DFT results

With LDA, we obtain for AlIn2P2As in I-4m2 a unit cell volume (12 atoms) of 285.2 Å³.

With PBEsol, we obtain for ZnMgSrN2 in I4mm a unit cell volume (10 atoms) of 158.8 Å³.

With r2SCAN, we obtain for KMoSbO5 in P21/c a volume of the unit cell (Z = 4) of 568.0 Å³.

With PET-OMAD-S (machine-learned potential), we obtain for PtZn2Au in P4/mmm a unit cell volume of 58.42 Å³ and a number of formula units Z of 1.